Calculated properties

With the Boltzmann equation for a metal (r²SCAN, scaled by Ziman's formula, with PBEsol's spin-orbit correction), we obtain for Zr4B4BiS (space group P-6m2) (spin-orbit: if heavy) a r2SCAN Ziman electron-phonon resistivity at 77 K, SOC-corrected where applicable of 3.22 micro-ohm cm.